Simulation summary

1. GeCu$_{2}$O$_{4}$ in C2/c, monoclinic, uniaxial strain ε = +1.2% along [100]: MACE-MPA-0+D3(BJ) (machine-learned potential) lowest optical phonon frequency at Γ (imaginary shown as negative) 104.1 1/cm